{"formula": "orthorhombic Be3HgTe4", "sg": "Pmn21, no. 31", "xc": "r2SCAN+rVV10", "unit cell volume [Å³]": 399.4, "number of formula units Z": 2}
{"formula": "orthorhombic HfPbF8", "sg": "Amm2, no. 38", "xc": "r2SCAN+rVV10", "unit cell volume (20 atoms) [Å³]": 229.6}
{"formula": "BaGeO3", "sg": "P212121", "xc": "DFT (r2SCAN)", "unit cell volume (Z = 4) [Å³]": 341.3}
{"formula": "orthorhombic PtTaSi", "sg": "Pnma, no. 62", "xc": "DFT (r2SCAN)", "unit cell volume (12 atoms) [Å³]": 181.0}
{"formula": "orthorhombic ordered W0.25Mo0.75C", "sg": "Pmm2, no. 25", "xc": "HISS", "unit cell volume [Å³]": 80.39, "number of atoms in the cell": 8}
{"formula": "rhombohedral MoNbTi2C4", "sg": "R-3m, no. 166", "xc": "PET-OMAD-S (machine-learned potential)", "unit cell volume (hexagonal axes, 24 atoms) [Å³]": 245.1, "volume per atom [Å³]": 10.21}
{"formula": "monoclinic AlPO4 (aluminum orthophosphate)", "sg": "P21/c, no. 14", "xc": "DFT (r2SCAN)", "unit cell volume [Å³]": 290.9, "number of atoms in the cell": 24}
{"formula": "monoclinic TaMo3S7Te", "sg": "Pm, no. 6", "xc": "r2SCAN+D3(BJ)", "unit cell volume [Å³]": 229.8, "number of atoms in the cell": 12}
{"formula": "Na2Sm2Ti3O10", "sg": "I4/mmm", "xc": "DFT (r2SCAN)", "unit cell volume [Å³]": 410.4, "number of atoms in the cell": 34}
{"formula": "KMnAlO4", "sg": "P2/m", "xc": "r2SCAN+U", "unit cell volume [Å³]": 87.99, "number of formula units Z": 1}
{"formula": "wurtzite mercuric sulfide", "xc": "Stillinger-Weber (force field)", "unit cell volume (4 atoms) [Å³]": 100.5}
{"formula": "orthorhombic Sn3SiSe6O2", "sg": "C222, no. 21", "xc": "MACE-MPA-0 (machine-learned potential)", "unit cell volume [Å³]": 533.7, "number of formula units Z": 2}